Computed values

| Formula | Symmetry | System | Method | Remark | Result |
|---|---|---|---|---|---|
| CsRbMgCrH₆ | P3m1 | AFM, alternating (10-11) planes | HSE06 | doubtful: it includes the strain energy of another functional's geometry | energy relative to the ferromagnetic start -3.89 meV per Cr atom |
| PbInVCl₆ | P312 | - | r²SCAN+U+rVV10 | - | other spins edge below the valence band top 0.20 eV; other spins edge above the conduction band bottom 1.28 eV |